Simulation summary

We ran DFT (r2SCAN) on ScZr2Ru5Si2 (space group P4/mbm) and found that its interband ε2 (3 eV) is 19 and its interband ε2 (5 eV) is 14.
When ScPd2Si2 (space group P4/nmm) is calculated with DFT (r2SCAN), the interband ε2 (0.5 eV) is 44, the interband ε2 (0.75 eV) is 22, the interband ε2 (1 eV) is 22, the interband ε2 (1.25 eV) is 20, the interband ε2 (1.5 eV) is 17 and the interband ε2 (2 eV) is 16.
We ran DFT (r2SCAN) on Ba4AuIn2 (space group I4/mmm) and found that its interband ε2 (3 eV) is 5.2 and its interband ε2 (5 eV) is 5.0.
We ran DFT (r2SCAN) on Ti2FeNi (space group Fm-3m) and found that its interband ε2 (3 eV) is 21 and its interband ε2 (5 eV) is 13.